First-principles data

| Compound | Symmetry | System | Functional | Remark | Result |
|---|---|---|---|---|---|
| AuAg5 | P4/mmm | (110) surface, 8.1 Å film | r2SCAN+D3(BJ)+SOC | doubtful | electronic density of states near the Fermi level (within about 0.2 eV) 0.308 states/eV per atom |
| RhGeO4 | Cmmm | +1% uniaxial strain along [010] | DFT (PBEsol) | - | electronic density of states near the Fermi level (within about 0.2 eV) 0.493 states/eV per atom; strain energy 1.648 meV per atom; uniaxial tensile stress (negative in compression) 5.046 GPa |
| dimanganese boride | Fddd | (010) surface, 5.3 Å film | r2SCAN meta-GGA | doubtful | electronic density of states near the Fermi level (within about 0.2 eV) 0.477 states/eV per atom; electron spin polarization in an energy window around E_F 4.84 %; maximum local spin moment 3.621 μ_B |
| LuScMn4C4 | F222 | +3.6% biaxial strain in the (001) plane, other dimensions held | r2SCAN+SOC | - | electronic density of states near the Fermi level (within about 0.2 eV) 0.761 states/eV per atom |